DFT results

When Cs4TlSb3 (Pmm2) is calculated with r²SCAN, the average volume per atom is 49.1 Å^3/atom.

When In4SbTe3(1 0 0) (I4/mmm) (15.3-Å-thick slab) is calculated with r²SCAN (remark: doubtful), the DOS within ~0.2 eV of EF is 0.376 states/eV per atom.

When zinc(II) chloride (ZnCl2) (Pna2_1) is calculated with r2SCAN+rVV10 shifted to the HSE06 gap, the static index of refraction (electronic only) is 1.75, the high-frequency dielectric constant is 3.07, the refractive index n (λ = 589 nm) is 1.78, the birefringence Δn at long wavelengths is 0.006, the refractive-index anisotropy at 589 nm is 0.006 and the Abbe number is 43. Experimentally, ZnCl2 (α, I-42d) has a refractive index of 1.713 (at 589 nm, higher of two principal indices).

We ran r²SCAN on ThFe2AlC (Cmcm) and found that its ΔEf is -0.23 eV atom⁻¹.

We ran HSE on ordered Mg0.2Hg0.8Se0.2Te0.8 (Imm2) and found that its theoretical band gap Eg is 0.40 eV.

We ran r2SCAN+U on BiMnWO6 (Cc) and found that its bismuth phonon band centre is 90 cm-1, its manganese phonon band centre is 274 cm-1, its tungsten phonon band centre is 178 cm-1 and its oxygen phonon band centre is 425 cm-1.

When YIrPdIn (F-43m) is calculated with r²SCAN, the unscreened Drude plasma energy is 5.35 eV, the lowest plasmon energy ħω_pl is 12.44 eV, the Q_LSP (−ε′/ε″) at 633 nm is 0.42, the solar-weighted absorptance of an optically thick sample is 38 %, the visible transmittance T_vis at a film thickness of 10 nm is 40 % and the average imaginary part of the interband relative permittivity (800–2500 nm) is 35.

When CsAg2F3 (Immm) is calculated with r²SCAN, the ΔEf is -1.72 eV atom⁻¹.

We ran r²SCAN on La2NiPd (P2_1/m) and found that its abs. cross section per particle volume (small sphere in water, 400–700 nm) is 17 μm²/μm³ and its abs. cross section per particle volume (small sphere in water, 700–1350 nm) is 6.4 μm²/μm³.

We ran HSE on Fe2SnCl8 (C2/m) and found that its theoretical band gap Eg is 2.45 eV.

When a Ni_Ta center in aluminum orthotantalate (AlTaO4) (Pbcn) (in the growth environment that most promotes this defect) is calculated with r2SCAN with HSE06 band edges (remark: further charges may be stable), the formation energy E_f of the defect with charge +1 for a Fermi level at the top of the valence band is 3.05 eV, the formation energy E_f of the defect with charge 0 for a Fermi level at the top of the valence band is 4.25 eV, the formation energy E_f of the defect with charge -1 for a Fermi level at the top of the valence band is 5.44 eV, the formation energy E_f of the defect with charge -2 for a Fermi level at the top of the valence band is 7.17 eV and the formation energy E_f of the defect with charge -3 for a Fermi level at the top of the valence band is 9.49 eV.

When Sc4PdGaAl2 (R-3m) is calculated with r²SCAN, the plasma energy is 3.33 eV, the RMS Fermi velocity is 3.89 ×10⁵ m/s, the ρλ is 17.9 ×10⁻¹⁶ Ω m², the minimum plasma energy ħω_p is 3.03 eV, the plasma frequency along the direction where it is highest is 3.47 eV and the resistivity × MFP along the best axis is 16.5 ×10⁻¹⁶ Ω m².

When the (1 0 0) surface plane of barium zinc oxysulfide (BaZnOS) (Cmcm) (top layer BaZnOS, then BaZnOS) is calculated with r²SCAN, the theoretical forbidden gap width at the crystal surface is 2.45 eV.

We ran r²SCAN on La3CoIn (C2/m) and found that its interband contribution to ε2 at 0.5 eV is 64, its interband contribution to ε2 at 0.75 eV is 37, its interband contribution to ε2 at 1 eV is 34, its interband contribution to ε2 at 1.25 eV is 29, its interband contribution to ε2 at 1.5 eV is 28 and its interband contribution to ε2 at 2 eV is 23.

When a Si_i^0 center in Ca2Al3Si4 (P2_1) (relative to the pure elements, supercell of 36 atoms) is calculated with SevenNet-l3i5 (machine-learned potential), the defect formation energy is 1.73 eV.

We ran HSE on ordered In0.5Ga0.5BAs2 (Cm) (under an applied pressure of 2.5 GPa) and found that its theoretical smallest valence-to-conduction band gap at the same k-point is 0.928 eV and its 50th-percentile optical transition energy is 4.934 eV.